double perovskite Cs2NaBiBr6 | r2SCAN+rVV10 | unit cell volume: 1456 Å³ | number of formula units Z: 4 | volume per atom: 36.39 Å³